r2SCAN+rVV10 gives a PtSi(101)/InGaAs2(112) [zincblende (110)] stack a shortest distance across of 2.39 Å and an interface dipole of 0.58 eV. r2SCAN with HSE06 band edges gives a S-on-Zn antisite defect in BeZn4S5 (I-4m2) (lattice site 4e (0, 0, 0.41), growth environment where the defect forms most readily) a formation energy with Fermi level in mid gap of 2.47 eV. r2SCAN gives PdTiAs (P-62m) a mean Bader basin volume (Ti) of 11.1 Å³, a mean Bader basin volume (Pd) of 17.4 Å³ and a mean Bader basin volume (As) of 18.9 Å³. r2SCAN gives Li3VO4·6H2O (R3) an electronic permittivity of 2.46, an ionic permittivity of 3.43, a refractive index of 1.57, a birefringence of 0.003, a reflectance below the gap of 0.049 and an electronic polarisability of 17.9 Å³ per formula unit. r2SCAN+SOC gives holes in CaVF7 (P21/m) (remark: The holes are so heavy that they may hop rather than move in bands, which the calculation assumes) a Seebeck coefficient at 300 K (doping 1e+18 per cm³) of 779 μV/K, a Seebeck coefficient at 300 K (doping 1e+19 per cm³) of 581 μV/K, a Seebeck coefficient at 300 K (doping 1e+20 per cm³) of 384 μV/K and a Seebeck coefficient at 300 K (doping 1e+21 per cm³) of 191 μV/K. r2SCAN+rVV10 gives C6H3ClF3NO (P21/c) an electron mass (along b) of 17 m_e and an electron mass (at 5° from c) of 34 m_e. r2SCAN gives Rh3ScC (Pm-3m) (remark: without LO-TO splitting) a highest zone-center phonon of 392 cm-1. r2SCAN+rVV10 with HSE06 band edges predicts that a Li interstitial in shcherbinaite (vanadium(V) oxide) (remark: further charges may be stable) has a unpaired electrons (charge +1) of 0.00 and a unpaired electrons (charge 0) of 1.